DFT results

Q: What does GGA-PBEsol give for PdNi₄ (#12) (remark: another spin order may be lower)?
A: The magnetic moment per formula unit is 2.86 μB.

Task: estimate the r2SCAN+rVV10 result for Ga2Te3 (R-3c).
Answer: magnetic moment per formula unit 0.00 μB